DFT results

[DFT-LDA] In7As4Sb3 (space group R3): cell volume V (hexagonal axes, Z = 3) = 1274 Å³
[DFT (r2SCAN)] orthorhombic InAlN2 (space group No. 25): conventional cell volume = 153.6 Å³, number of formula units Z = 3
[DFT (r2SCAN)] Sc3InO (space group Pm-3m): cell volume (5 atoms) = 87.15 Å³
[hybrid DFT (HSE06)] tetragonal Zr4TaGe3 (space group No. 140): conventional cell volume = 601.4 Å³, number of formula units Z = 4
[DFT (r2SCAN)] P-phase NaNbO3 (space group Pbcm): unit cell volume = 474.4 Å³, number of formula units Z = 8
[DFT (PBEsol)] CaK2Se2 (space group P-3m1): conventional cell volume (5 atoms) = 153.3 Å³, volume per atom = 30.65 Å³
[PET-MAD-S 1.6+D3(BJ) (machine-learned potential)] orthorhombic ordered Mg0.2Zn0.8Se0.8Te0.2 (space group No. 44): unit-cell volume (20 atoms) = 482.1 Å³
[DFT (r2SCAN)] monoclinic Na2LaBiSeS3 (space group No. 6): volume of the conventional unit cell = 203.9 Å³, number of formula units Z = 1
[r2SCAN+D3(BJ)] triclinic C7H6N4Se3 (space group No. 2): cell volume V = 512.9 Å³, number of atoms in the cell = 40
[hybrid DFT (HSE06)] cubic K2SnTaO6 (space group No. 225): cell volume V (40 atoms) = 525.8 Å³, volume per atom = 13.14 Å³
[DFT (r2SCAN)] tetragonal rubidium orthosilicate (space group No. 137): conventional cell volume = 346.7 Å³, number of formula units Z = 2
[PW91] tetragonal KYCdN2 (space group No. 115): conventional cell volume (Z = 1) = 114.5 Å³